Computed values

Crystal; Symmetry; Method; Result
Al2PAs; R3m; PET-MAD-S 1.6 (machine-learned potential); "unit cell volume (hexagonal axes) 260.4 Å³; number of formula units Z 3; volume per atom 21.70 Å³"
InZr₂N₃; C2/m, #12; DFT-r2SCAN; volume of the unit cell (Z = 2) 147.9 Å³
Sr2VO4F; C2/c; DFT-r2SCAN; "cell volume 998.4 Å³; number of formula units Z 8; volume per atom 15.60 Å³"
AlSnS₂; R3̄m, #166; DFT-PBEsol; conventional cell volume (hexagonal axes, 12 atoms) 249.7 Å³